Formula  Space group  Method  Result
Rh3Sb4Sr2Zn  P-4m2  r2SCAN  volume per atom 22.6 Å³ per atom
CuF6Sb  P-31c  r2SCAN  number of 3d electrons per copper atom in filled states 9.6; band center ε_3d − EF of occupied Cu states -0.52 eV; number of 5s electrons per antimony atom in filled states 0.8; band center ε_5s − EF of occupied Sb states -10.28 eV; number of 5p electrons per antimony atom in filled states 0.8; band center ε_5p − EF of occupied Sb states -8.41 eV
Cl2Co2F5K3  Imm2  r2SCAN+U shifted to the HSE06 gap  energy at which direct absorption first reaches 1 per micrometre 5.62 eV; calculated energy difference ΔE (absorption onset minus band gap) 0.60 eV; energy at which direct absorption first reaches 10 per micrometre 6.67 eV; α_dir(589 nm) 0.00 per μm; maximum theoretical PV efficiency for a 0.5-micrometer-thick absorber (direct absorption only) 0.0 %
Ag9Pd3Sr  C2/m  r2SCAN  color coordinate L* 80; redness (a*) 3; color parameter b* 7; CIE 1976 a,b chroma 8